* cubic CaAuBi: r2SCAN unit-cell volume (12 atoms) 330.6 Å³
* Mg2LiGaS4 [I-42m, no. 121]: r2SCAN volume of the unit cell (16 atoms) 343.2 Å³, volume per atom 21.45 Å³
* KLiO [F-43m, no. 216]: PW91 conventional cell volume (Z = 4) 200.4 Å³
* K2SnSe3 [P21/c]: r2SCAN+rVV10 conventional cell volume 808.1 Å³, number of formula units Z 4